Task: estimate the PET-OMAD-S (machine-learned potential) result for chalcopyrite LiInTe2 (I-42d).
Answer: unit cell volume 518.3 Å³, number of formula units Z 4 and volume per atom 32.39 Å³

Q: What does DFT (r2SCAN) give for Rb2TeO3 (P321)?
A: The cell volume (Z = 2) is 275.7 Å³.